Calculated properties

| crystal | symmetry | system | method | remark | result |
|---|---|---|---|---|---|
| CoCsS2 | Immm | -1.5% biaxial strain parallel to (100) | PBEsol+DMFT | - | γ 19.404 mJ/(mol K²) |
| AgGeSbO5 | C2/c | - | r²SCAN | - | phonon entropy at 50 K 17.6 J/(mol K); phonon entropy at 100 K 51.2 J/(mol K); phonon entropy at 200 K 117.6 J/(mol K); phonon entropy at 298 K 172.0 J/(mol K); phonon entropy at 600 K 290.4 J/(mol K); phonon entropy at 1000 K 386.4 J/(mol K) |
| Be4SO3 | Cm | - | PET-OMAD-S (machine-learned potential) | - | mean linear thermal expansivity at 300 K 9.558 ×10⁻⁶ K⁻¹; Grüneisen γ(300 K) 1.549; Cp(300 K) 125.28 J/(mol K); entropy S at T = 298.15 K 84.56 J/(mol K) |
| ordered Mg0.5Hg0.25Cd0.25S | I-42m | - | r2SCAN+rVV10, quasi-harmonic to first order, at constant pressure, with the electrons' part, if any | - | heat capacity at constant pressure at 300 K (r2SCAN) 45.2 J/(mol K) |
| CuPt14Ge | Cmmm | - | r²SCAN | - | E_hull 45 meV/atom; energy of cohesion 5.53 eV atom⁻¹; total DOS at the Fermi energy 0.86 per eV per atom; bare electronic specific heat coefficient γ 32.3 mJ/(mol K²); density 19.56 g/cm3; DFT+SOC formation energy -0.061 eV atom⁻¹ |
| glassy Al0.56B0.22Y0.22O1.5 | - | - | r2SCAN+rVV10 | a learned potential made the glass | phonon entropy Sph (T = 300 K) 1.77 k_B per atom; zero-point energy per atom 92.9 meV/atom |
| NbHfLaO6 | P-31c | - | r²SCAN | - | constant-volume heat capacity at 50 K 36.0 J/(mol K); constant-volume heat capacity at 100 K 77.4 J/(mol K); constant-volume heat capacity at 200 K 140.4 J/(mol K); constant-volume heat capacity at 298 K 174.6 J/(mol K); constant-volume heat capacity at 600 K 208.8 J/(mol K); constant-volume heat capacity at 1000 K 218.7 J/(mol K) |
| RhNiMg4 | I422 | - | r²SCAN | - | E_hull 16 meV/atom; energy of cohesion 3.08 eV atom⁻¹; total DOS at the Fermi energy 0.38 per eV per atom; bare electronic specific heat coefficient γ 5.34 mJ/(mol K²); density 4.07 g/cm3 |
| MgFeCo2C | C2/m | - | r²SCAN | - | E_hull 164 meV/atom; energy of cohesion 4.61 eV atom⁻¹; total DOS at the Fermi energy 0.33 per eV per atom; bare electronic specific heat coefficient γ 3.85 mJ/(mol K²); density 6.16 g/cm3 |
| InMgLa2 | Fm-3m | - | r²SCAN | - | E_hull 11 meV/atom; energy of cohesion 3.41 eV atom⁻¹; total DOS at the Fermi energy 0.85 per eV per atom; bare electronic specific heat coefficient γ 8.04 mJ/(mol K²); density 5.56 g/cm3 |
| Al3PdTi6 | P21/m | - | r²SCAN | - | E_hull 44 meV/atom; energy of cohesion 4.68 eV atom⁻¹; total DOS at the Fermi energy 0.62 per eV per atom; bare electronic specific heat coefficient γ 14.6 mJ/(mol K²); density 4.85 g/cm3 |
| AuPd2Mg | P4/mmm | - | r²SCAN | - | E_hull 0.0 meV/atom; energy of cohesion 3.87 eV atom⁻¹; total DOS at the Fermi energy 0.43 per eV per atom; bare electronic specific heat coefficient γ 4.04 mJ/(mol K²); density 11.39 g/cm3; DFT+SOC formation energy -0.546 eV atom⁻¹ |
| CuAgPtCo | Pmm2 | cell parameters taken from CoNiAgCu | PBEsol+DMFT | - | γ 56.84 mJ/(mol K²) |
| MoV3Se2Te6 | P3m1 | - | PBEsol+DMFT | - | γ 59.20 mJ/(mol K²) |
| Al7Zn4Ag | P-3m1 | - | r²SCAN | - | E_hull 37 meV/atom; energy of cohesion 2.80 eV atom⁻¹; total DOS at the Fermi energy 0.31 per eV per atom; bare electronic specific heat coefficient γ 8.6 mJ/(mol K²); density 4.94 g/cm3 |
| ScNiBaSe3 | C2/m | - | r²SCAN | - | E_hull 40 meV/atom; energy of cohesion 4.71 eV atom⁻¹; total DOS at the Fermi energy 0.23 per eV per atom; bare electronic specific heat coefficient γ 3.30 mJ/(mol K²); density 5.54 g/cm3 |
| Ag2Ba3S4 | C2/m | - | r2SCAN+rVV10 | - | phonon entropy at 50 K 60.3 J/(mol K); phonon entropy at 100 K 151.2 J/(mol K); phonon entropy at 200 K 280.8 J/(mol K); phonon entropy at 298 K 365.4 J/(mol K); phonon entropy at 600 K 518.4 J/(mol K); phonon entropy at 1000 K 632.7 J/(mol K) |
| zinc-blende beryllium polonide (BePo) | - | - | r²SCAN | - | phonon entropy at 50 K 10.8 J/(mol K); phonon entropy at 100 K 25.2 J/(mol K); phonon entropy at 200 K 46.4 J/(mol K); phonon entropy at 298 K 62.2 J/(mol K); phonon entropy at 600 K 94.2 J/(mol K); phonon entropy at 1000 K 119.0 J/(mol K) |
| InV2 | I4/mmm | - | PBEsol+DMFT | - | γ 6.831 mJ/(mol K²) |
| VZrAs | I4/mmm | - | r²SCAN | - | E_hull 0.0 meV/atom; energy of cohesion 5.39 eV atom⁻¹; total DOS at the Fermi energy 0.52 per eV per atom; bare electronic specific heat coefficient γ 3.66 mJ/(mol K²); density 7.14 g/cm3 |
| Cd2HgS3 | Cc | - | r2SCAN+rVV10 | - | constant-volume heat capacity at 50 K 57.6 J/(mol K); constant-volume heat capacity at 100 K 93.6 J/(mol K); constant-volume heat capacity at 200 K 128.4 J/(mol K); constant-volume heat capacity at 298 K 139.2 J/(mol K); constant-volume heat capacity at 600 K 147.0 J/(mol K); constant-volume heat capacity at 1000 K 148.8 J/(mol K) |
| SnPt2Ge2 | C2/m | - | r²SCAN | - | E_hull 59 meV/atom; energy of cohesion 4.86 eV atom⁻¹; total DOS at the Fermi energy 0.36 per eV per atom; bare electronic specific heat coefficient γ 4.25 mJ/(mol K²); density 11.45 g/cm3; DFT+SOC formation energy -0.367 eV atom⁻¹ |
| AlAgSeS | I212121 | - | r²SCAN | - | constant-volume heat capacity at 50 K 33.2 J/(mol K); constant-volume heat capacity at 100 K 57.2 J/(mol K); constant-volume heat capacity at 200 K 81.2 J/(mol K); constant-volume heat capacity at 298 K 90.0 J/(mol K); constant-volume heat capacity at 600 K 97.2 J/(mol K); constant-volume heat capacity at 1000 K 98.8 J/(mol K) |
| CoCuSn2 | P-6m2 | - | PBEsol+DMFT | - | γ 8.952 mJ/(mol K²) |